trigonal ordered Sr₀.₅Ca₀.₅AgAs [P-3m1], Ag_As⁰, supercell size: 24 atoms, reference: pure elements / PBEsol (remark: doubtful) / defect formation energy 2.12 eV
monoclinic ordered GaSe₀.₇₅S₀.₂₅ [C2/m], Se_Ga⁰ (site 4 of 4), supercell size: 32 atoms, reference: pure elements / LDA (remark: doubtful: it includes the strain energy of another functional's geometry) / defect formation energy 2.47 eV
hexagonal HfAuAl [P6₃/mmc], v_Al⁰, supercell size: 36 atoms, reference: pure elements / BEEF-vdW (remark: doubtful: it includes the strain energy of another functional's geometry) / defect formation energy 1.68 eV
monoclinic ordered Ga₀.₆₂₅Al₀.₃₇₅As₀.₂₅Sb₀.₇₅ [Pm], v_Al⁰ (next to 2 As and 2 Sb), supercell size: 32 atoms, reference: pure elements / PET-OMat-S+D3(BJ) (machine-learned potential) / defect formation energy 2.49 eV
monoclinic sodium bisulphate [P2₁/c], v_O⁰, Wyckoff position 4e at (0.28, 0.07, 0.13), O-rich limit / r2SCAN / defect formation energy 2.69 eV
tetragonal iron monoaluminide [P4/mmm], v_Fe⁰, Fe-rich chemical potentials / r2SCAN / defect formation energy 0.42 eV
monoclinic iridium [C2/m], v_Ir⁰ (site 1 of 2), supercell size: 27 atoms, reference: pure elements / r2SCAN / defect formation energy 1.69 eV
YAuAgAl [F-43m], neutral Au-on-Al antisite, 32-atom cell, from the pure elements / HSE06 (remark: doubtful: it includes the strain energy of another functional's geometry) / defect formation energy 0.23 eV